First-principles data

La4AsP2O in Cmcm / r2SCAN+rVV10 / distance between the nearest lanthanum and oxygen atoms 2.36 Å / distance between the nearest lanthanum and phosphorus atoms 2.94 Å / distance between the nearest lanthanum and arsenic atoms 3.19 Å
ReGaSi in P4/nmm / r2SCAN / shear elastic modulus 171 GPa / Young modulus 408 GPa / Poisson ratio 0.19 / crystallographic density Dx 11.6 g cm⁻³ / bulk modulus of elasticity 221 GPa / elastic anisotropy (universal index) 0.07
Zr2Fe2Rh2GaAl in P-4m2 / r2SCAN / density of states at the Fermi level 0.38 per eV per atom
YSn3Se6 in P21/m / r2SCAN+rVV10 / average net Bader charge per Y atom 1.93 e / average net Bader charge per Sn atom 1.10 e / average net Bader charge per Se atom -0.87 e
Ba4CuZn in P4/mmm / PET-OMat-S (machine-learned potential) / volume 41.9 Å³ per atom
K2CaSi4O10 in P-1 / r2SCAN / volume 15.2 Å³ per atom
CsNaMoCl6 in P312, +2.4% biaxial strain in the (0001) plane / AM05 / magnetization M 0.22 μB/atom
C15H15NSe2 in P-1 / r2SCAN+rVV10 / average net Bader charge per C atom 0.00 e / average net Bader charge per H atom 0.07 e / average net Bader charge per N atom -1.32 e / average net Bader charge per Se atom 0.14 e
Sr3Mn2TaO9 in P-3m1 / HSE06 / magnitude of the largest Mn magnetic moment within atomic spheres 3.01 Bohr magnetons / magnitude of the largest O magnetic moment within atomic spheres 0.13 Bohr magnetons
CrS2IO8 in C2/m / r2SCAN+U / distance between the nearest sulfur and oxygen atoms 1.47 Å / distance between the nearest chromium and oxygen atoms 1.96 Å / distance between the nearest iodine and oxygen atoms 2.20 Å
SrLa3Mg4 in P4/mmm / r2SCAN / volume 32.7 Å³ per atom
Cs2NaBi in P63/mmc, temperature: 300 / Boltzmann equation in PET-MAD, on a structure that the potential relaxed and DFT didn't / average κL at room temperature (MLIP, BTE) 0.84 W m-1 K-1 / lattice contribution to the thermal conductivity at room temperature, maximum over all directions (Boltzmann transport, machine-learnt potential) 0.87 W m-1 K-1 / lowest directional lattice thermal conductivity at room temperature from the Boltzmann transport equation with a machine-learning interatomic potential 0.78 W m-1 K-1 / anisotropy factor κ_lat(max)/κ_lat(min) at room temperature from the BTE with MLIP force constants 1.11 / MLIP-BTE average κ_lat at room temperature with no isotope scattering 0.84 W m-1 K-1 / mean ratio of phonon linewidth to phonon frequency at room temperature from the Boltzmann equation with MLIP force constants 2.15 %
C18H18ClFeN in P-1 / r2SCAN+SOC / hole-band spin splitting 0.00 meV / coefficient α of the SOC-induced valence-band spin splitting 0.00 eV Å / CB spin splitting 0.00 meV / CB spin-splitting coefficient α 0.00 eV Å
orthorhombic TiNiSi / PET-OMat-S (machine-learned potential) / formation energy -0.82 eV per atom
AuBiOS in Cmme, neutral Bi-on-S antisite, 32-atom cell / HSE06 / N(E) within ~0.4 eV of EF 0.131 states/eV per atom
TaCr2Mo8 in C2/m / r2SCAN / volume 15.1 Å³ per atom
Pt2InGa in Pmmn / r2SCAN / lightness in the CIE L*a*b* color space 77 / CIELAB red-green coordinate a* 0.00 / CIE 1976 b* coordinate 2 / CIELAB chroma C* 2
Ta2Mo2GeSi in P4mm / HSEsol / computed VBM–CBM gap 0.00 eV
TlPO4 (thallium(III) phosphate) in Cmcm, neutral vacancy on the Tl sublattice, Tl-rich / r2SCAN / formation enthalpy 7.15 eV
CaLaTi2O6 in P2 / r2SCAN+U / E(VB) − E(VB−1) in the spin channel of the valence-band maximum 0.00 eV
MgIrAuZn in Pmmm / r2SCAN / average net Bader charge per Mg atom 1.63 e / average net Bader charge per Ir atom -1.10 e / average net Bader charge per Au atom -0.96 e / average net Bader charge per Zn atom 0.43 e
CsCdInAs2 in C2/m / r2SCAN+rVV10 / distance between the nearest indium and arsenic atoms 2.64 Å / distance between the nearest cadmium and arsenic atoms 2.67 Å / distance between the nearest cesium and arsenic atoms 3.65 Å
PdZrWSe6 in Cm, two-dimensional (2D) nanosheet, 1 layer / r2SCAN+D3(BJ) / cleavage energy Ecl 0.46 J/m²
BPS4 in I222 / r2SCAN+rVV10 / band gap pressure coefficient -170 meV/GPa / computed band-gap deformation potential dE_g/d ln V 2.25 eV / computed direct band gap deformation potential ∂Eg,dir/∂ln V 2.12 eV / bulk modulus of elasticity 13.2 GPa
Ba6SbS2Cl3 in C2/m / r2SCAN+rVV10 / R(450 nm) 14 % / R(550 nm) 14 % / R(633 nm) 8 % / R(650 nm) 7 %
C5H10N2F2 in C2/c / r2SCAN+rVV10 / formation energy -0.38 eV per atom
Ti2CN in P4/mmm / r2SCAN / distance between the nearest titanium and carbon atoms 2.14 Å / distance between the nearest titanium and nitrogen atoms 2.14 Å
tetragonal CuInS2 (110) with a B3 BeTe (110) overlayer, fit 3 / r2SCAN+rVV10 / work of separation (WoS) 0.26 J/m² / d_min across the interface 2.07 Å / interfacial dipole -0.26 eV
BeTe in F-43m, holes / PBEsol on HSE06 bands+SOC / drift mobility at room temperature 520 cm²/Vs / 300 K thermoelectric weighted mobility (μW) 260 cm²/Vs / diffusivity D (T = 300 K) 13 cm²/s / transport lifetime τtr at room temperature 120 fs / percent of resistivity from LA and TA phonons (rounded to the nearest 5%) 30 / 300 K effective mass for conductivity calculations 0.40 m_e
LaAsO4 (lanthanum arsenate) in I41/a / r2SCAN+rVV10 / computed minimum vertical gap between the valence and conduction bands 4.97 eV
Y2Co2In3 in C2/m / r2SCAN / formation energy -0.29 eV per atom
cubic GaAs (110) with a tetragonal InGaP2 (100) [zincblende (110)] overlayer / r2SCAN+rVV10 / work of interfacial separation 1.84 J/m² / minimum atom–atom distance between film and substrate 2.35 Å / interfacial dipole 0.176 eV